Simulation summary

[DFT (r2SCAN)] Sc8Fe2Pt (C2/m, #12): resistivity times mean free path along worst axis = 68.8 ×10⁻¹⁶ Ω m²
[DFT (r2SCAN)] CaRh5Sb2 (Immm): interband ε2 (0.5 eV) = 78, interband ε2 (0.75 eV) = 42, interband ε2 (1 eV) = 29, interband ε2 (1.25 eV) = 33, interband ε2 (1.5 eV) = 30, interband ε2 (2 eV) = 23
[hybrid DFT (HSE06)] tetragonal ZnSnP2 (110)/tetragonal CdSiAs2 (110) heterointerface (remark: not checked against measurements): valence offset (film less substrate) = -0.14 eV, conduction offset (film less substrate) = 0.11 eV
[r²SCAN+rVV10] CdZnTe2 (P-4m2): mean Bader basin volume (Cd) = 24.1 Å³, mean Bader basin volume (Zn) = 17.2 Å³, mean Bader basin volume (Te) = 41.8 Å³
[DFT (r2SCAN)] Cu6ScO8I (Fm-3m, #225): site moments (Cu) = 0.46 μB, site moments (I) = 0.06 μB, site moments (O) = 0.14 μB
[r²SCAN with HSE06 band edges] sulvanite-type Cu3TaS4, substitutional titanium impurity at the tantalum site, under the most favorable growth conditions for the defect (remark: further charges may be stable): formation energy with Fermi level in mid gap = -0.32 eV
[DFT (r2SCAN)] Na2BeGeO4 (P21/c, #14): nearest neighbours (Be–O) = 1.61 Å, nearest neighbours (Ge–O) = 1.73 Å, nearest neighbours (Na–O) = 2.27 Å
[r²SCAN+rVV10] o-SiP, self-localized electron (remark: no self-trapped carrier was found): trapping energy = 0.00 eV